Calculated properties

[GGA-PBEsol] vacancy-ordered double perovskite cesium hafnium bromide (Fm-3m, #225), started as Fm-3m (remark: without LO-TO splitting): ω_max(Γ) = 198 1/cm
[r²SCAN] TbBS3 (Pna21, #33) (remark: without LO-TO splitting): ω_max(Γ) = 881 1/cm
[r2SCAN+rVV10] tin(IV) iodate (P-1, #2) (remark: without LO-TO splitting): ω_max(Γ) = 856 1/cm
[r²SCAN] Na4CuAuAs2 (C2/m, #12) (remark: without LO-TO splitting): ω_max(Γ) = 274 1/cm